beta-CuPd, -1% [110] uniaxial strain / GGA-PBEsol / minimum optical phonon frequency ω_min at the Γ point (imaginary modes negative) 219.2 cm-1 / λe-ph 0.115 / average distance an electron travels between collisions at 300 K 27.37 nm
TiBr2 (Fm-3m) / PET-OMat-S (machine-learned potential) / minimum optical phonon frequency ω_min at the Γ point (imaginary modes negative) 152.3 cm-1
Te2MoO9 (Cmmm, No. 65) / SevenNet-0 (machine-learned potential) / minimum optical phonon frequency ω_min at the Γ point (imaginary modes negative) -284.5 cm-1
MoAl3 (I4/mmm) / GGA-PBE / minimum optical phonon frequency ω_min at the Γ point (imaginary modes negative) 192.1 cm-1